Calculated properties

- Ni4Pt3 (Immm): r²SCAN total DOS at the Fermi energy calculated with SOC 1.06 per eV per atom, cohesive energy with SOC 4.92 eV/atom